Crystal, Symmetry, Method, Result
MgGa6Al5, C2/m, DFT-r2SCAN, states at the Fermi level per eV per atom of its element (Ga 4s) 0.11; states at the Fermi level per eV per atom of its element (Ga 4p) 0.24; states at the Fermi level per eV per atom of its element (Al 3p) 0.23
lanthanum aluminium oxide, P-1, DFT-r2SCAN, "electrons per atom (filled shells, La 5d) 1.1; band centre from the valence band top (filled shells, La 5d) -1.90 eV; electrons per atom (filled shells, La 4f) 0.2; band centre from the valence band top (filled shells, La 4f) -1.01 eV; electrons per atom (filled shells, Al 3p) 0.7; band centre from the valence band top (filled shells, Al 3p) -2.50 eV"